{"compound": "orthorhombic TaCs3O4", "space_group": "#44", "method": "GGA-PBEsol", "volume of the unit cell (16 atoms) [Å³]": 411.1}
{"compound": "orthorhombic Ag3PS4", "space_group": "#31", "method": "r2SCAN meta-GGA", "volume of the unit cell (16 atoms) [Å³]": 340.9}
{"compound": "tetragonal Ga4Pb4GeS12", "space_group": "#114", "method": "PBE0", "volume of the unit cell (42 atoms) [Å³]": 1030}
{"compound": "hexagonal RuMo2N3", "space_group": "#187", "method": "r2SCAN meta-GGA", "volume of the unit cell [Å³]": 60.85, "number of atoms in the cell": 6}